{"compound": "Hf3AlN(001)/Ca3GeO(110) interface", "method": "r2SCAN+rVV10 with HSE06 band edges", "remark": "this method failed a lab check: a barrier's change between two metals on one substrate", "electron barrier height [eV]": 0.28, "hole barrier height [eV]": 0.33}
{"compound": "tetragonal CrMn2Ni", "space_group": "P4/mmm, #123", "system": "+0.75% uniaxial strain along [100]", "method": "r²SCAN", "remark": "doubtful", "lowest optical-branch frequency at the BZ center (negative for an imaginary mode) [1/cm]": 175.7}
{"compound": "non-crystalline germanium-tellurium-selenium (33 at.% Ge, 13 at.% Te and 54 at.% Se)", "method": "r²SCAN", "remark": "a learned potential made the glass", "DC dielectric constant": 10.671}
{"compound": "Ti2ZnC MAX phase", "method": "r²SCAN", "G-modulus [GPa]": 77, "Young modulus [GPa]": 194}
{"compound": "rhombohedral SnGeTe2", "space_group": "R3m, #160", "system": "temperature: 300", "method": "r²SCAN", "lattice thermal conductivity along the c axis at 300 K (BTE, r2SCAN) [W m-1 K-1]": 0.93}
{"compound": "hexagonal CaZnSSe", "space_group": "P63mc, #186", "method": "r²SCAN", "calculated lowest direct bandgap [eV]": 2.092}
{"compound": "Y3CoGa3Sn2", "space_group": "P-62m", "method": "r²SCAN", "CIE 1976 lightness": 78, "color coordinate a*": 0.00, "CIELAB b* (+ yellow, − blue)": -2, "colour coordinate C* (CIELAB)": 2}
{"compound": "tetragonal Cr3CoIr4", "space_group": "I4/mmm, #139", "method": "r²SCAN", "⟨V_Bader⟩(Cr) [Å³]": 9.3, "⟨V_Bader⟩(Co) [Å³]": 10.0, "⟨V_Bader⟩(Ir) [Å³]": 17.1}